DFT results

LaGa0.75Sc0.25O3/K0.5Ag0.5Nb0.75Sb0.25O3 on KTaO3(001)
functional: a dielectric-dependent hybrid with spin–orbit coupling
VBO (first layer − the second layer): -0.129 eV
calculated energy gap of the first layer: 6.32 eV
calculated energy gap of the second layer: 2.96 eV